Task: estimate the PBEsol on HSE06 bands+SOC result for rock-salt strontium selenide (Fm-3m).
Answer: electron mobility at 300 K (mean over directions) 49.55 cm²/(V s), electron mobility at 300 K (in the strained plane, on average) 49.55 cm²/(V s) and electron mobility at 300 K (normal to the strained plane) 49.55 cm²/(V s)